{"compound": "Au₃TaSSe₃", "space_group": "R3m", "method": "PBEsol", "unit cell volume (hexagonal axes, 24 atoms) [Å³]": 638.4, "volume per atom [Å³]": 26.60}
{"compound": "CaSc₅Al₄", "space_group": "P4/mmm", "method": "r2SCAN", "unit cell volume (Z = 1) [Å³]": 217.4, "volume per atom [Å³]": 21.74}
{"compound": "LiAlSe₂O₈", "space_group": "C2/m", "method": "r2SCAN+D3(BJ)", "unit cell volume [Å³]": 268.7, "number of formula units Z": 2}
{"compound": "Co₇CuAg₂", "space_group": "Amm2", "method": "PBEsol", "unit cell volume (20 atoms) [Å³]": 238.9}
{"compound": "Tc₂Si", "space_group": "I4/mmm", "method": "r2SCAN", "unit cell volume (Z = 2) [Å³]": 79.02}
{"compound": "HfZrCu", "space_group": "I4mm", "method": "PBE", "unit cell volume (Z = 2) [Å³]": 115.0}
{"compound": "Pd2Tl", "space_group": "Pnma", "method": "r2SCAN", "unit cell volume (12 atoms) [Å³]": 208.3, "volume per atom [Å³]": 17.36}
{"compound": "Cs₉Pt₃In₅", "space_group": "P-6m2", "method": "r2SCAN", "unit cell volume (Z = 1) [Å³]": 1237, "volume per atom [Å³]": 72.78}
{"compound": "UAsSe", "space_group": "P4/nmm", "method": "r2SCAN+rVV10", "unit cell volume [Å³]": 136.7, "number of atoms in the cell": 6}
{"compound": "Np2Rh2Sn", "space_group": "P4/mbm", "method": "PBEsol", "unit cell volume (10 atoms) [Å³]": 198.4, "volume per atom [Å³]": 19.84}
{"compound": "IrSnTe4", "space_group": "P2/m", "method": "LDA", "unit cell volume (Z = 1) [Å³]": 158.5}
{"compound": "ScIr₂Co", "space_group": "C2/m", "method": "PET-OMat-S (machine-learned potential)", "unit cell volume (Z = 2) [Å³]": 115.6}